{"compound": "Bi3Sb2Se", "space_group": "Immm", "method": "r2SCAN", "formation energy [eV per atom]": -0.02}
{"compound": "BiZnCl4", "space_group": "P4/nnc, tetragonal", "method": "r2SCAN", "calculated bandgap [eV]": 3.23}
{"compound": "B2O3-I", "method": "GW (G0W0 from HSE06)", "calculated bandgap [eV]": 10.78, "measured": "band gap 9.0 eV (α, hexagonal)"}
{"compound": "F-43m BeTe(110) on P-4m2 Si3Ge(112) [diamond structure (110)]", "method": "r2SCAN+rVV10", "work of separation (WoS) [J m-2]": 1.88, "d_min across the interface [Å]": 2.21, "interface dipole [eV]": -0.57}
{"compound": "ordered zinc-blende InGaAs2", "space_group": "P-4m2, tetragonal", "system": "chlorine diffusing interstitially, charge state -1", "method": "r2SCAN", "remark": "The lowest form's or the saddle's largest moves, in the smaller cell and then in HSE06, add up to over 0.8 Å, so HSE06's value is less sure", "ΔEm for migration in the (0 0 1) plane [eV]": 0.49, "upper bound to the energy barrier for migration in three dimensions [eV]": 0.96}
{"compound": "LuCuSi", "space_group": "P63/mmc, hexagonal", "system": "(0001) face, terminated by Lu over CuSi", "method": "r2SCAN", "workfunction [eV]": 3.40}
{"compound": "Ag2GeO3", "space_group": "P212121, orthorhombic", "method": "r2SCAN with spin–orbit coupling", "remark": "The undoped crystal's own electrons and holes change the coefficient by 10 μV/K or more up to 10¹⁹ per cm³ at 600 K and up to 10²⁰ at 900 K, and the second set's often at heavier doping and lower temperature too. Those values, of which some even have their sign reversed, hang on the gap, and on giving electrons and holes the same relaxation time. r2SCAN usually makes a gap too narrow. HSE06 gives these bands a gap of 1.29 eV", "Seebeck coefficient Sa of the undoped material at 600 K [μV/K]": -270, "Seebeck coefficient Sa of the undoped material at 900 K [μV/K]": -230, "undoped thermopower at 600 K with ∇T along b [μV/K]": -218, "undoped thermopower at 900 K with ∇T along b [μV/K]": -202}
{"compound": "Fe2NiPd", "space_group": "I4/mmm", "method": "r2SCAN", "volume-normalized absorption cross section of a small nanosphere in water (400–700 nm) [μm²/μm³]": 14, "volume-normalized absorption cross section of a small nanosphere in water (700–1350 nm) [μm²/μm³]": 5.4}
{"compound": "C9H7BrO2", "space_group": "P1", "method": "r2SCAN+rVV10", "second-order elastic constant C24 [GPa]": -1.3, "second-order elastic constant C25 [GPa]": 0.5, "second-order elastic constant C26 [GPa]": -0.2, "second-order elastic constant C34 [GPa]": -1.7, "second-order elastic constant C35 [GPa]": -2.6, "second-order elastic constant C36 [GPa]": -1.2}
{"compound": "MgBe2S3", "space_group": "Cc, monoclinic", "method": "r2SCAN", "lattice thermal conductivity along the most conductive direction at 300 K (BTE, r2SCAN) [W/(m·K)]": 22.57}
{"compound": "RuSbAs", "space_group": "Pmn21, orthorhombic", "system": "for T = 300 K", "method": "r2SCAN", "frequency below which phonons contribute 50% of κL [cm^-1]": 89, "frequency below which phonons contribute 90% of κL [cm^-1]": 179}
{"compound": "Rb2Ba3Cu2Sb2S10", "space_group": "C2/m, monoclinic", "method": "r2SCAN and r2SCAN+rVV10", "optical permittivity ε_opt": 5.60, "ε0 − ε∞": 6.45, "RI": 2.37, "double refraction": 0.318, "R (below Eg)": 0.165, "clamped-ion polarisability [Å³ per formula unit]": 70.1}
{"compound": "Cu2InAlSeS3", "space_group": "P1, triclinic", "method": "r2SCAN", "remark": "signs depend on the cell's orientation", "d11 [pC/N]": 0.0, "d12 [pC/N]": 0.3, "d13 [pC/N]": -0.5, "d14 [pC/N]": 4.1, "d15 [pC/N]": -0.4, "d16 [pC/N]": -1.0}
{"compound": "MgCd2ZnSe4", "space_group": "I-4", "method": "r2SCAN", "remark": "signs depend on the cell's orientation", "d14 coefficient for second-harmonic generation [pm/V]": -18.2, "d31 coefficient for second-harmonic generation [pm/V]": -0.86}
{"compound": "TiTa(PO4)3", "space_group": "R3c, rhombohedral", "method": "r2SCAN", "rms vibrational amplitude of titanium along a single axis at T = 0 K [Å]": 0.039, "rms vibrational amplitude of tantalum along a single axis at T = 0 K [Å]": 0.028, "rms vibrational amplitude of phosphorus along a single axis at T = 0 K [Å]": 0.039, "rms vibrational amplitude of oxygen along a single axis at T = 0 K [Å]": 0.063}
{"compound": "Zr4PbC3", "space_group": "R-3m, rhombohedral", "method": "Eliashberg theory (on r2SCAN's linear response, with PBEsol's spin-orbit correction)", "λ⟨ω²⟩ (r2SCAN, with any SOC correction) [meV²]": 722, "r2SCAN logarithmically averaged phonon energy ħω_log, with the spin-orbit coupling correction if any [meV]": 25.3}